DFT results

SrRu2O6 in P63/mcm, (10-10) surface, ending in half a plane of SrO2 over Ru by r2SCAN meta-GGA -> filled surface-state level above E_v 0.37 eV, direction-averaged surface stress (tensile positive) -0.7 N/m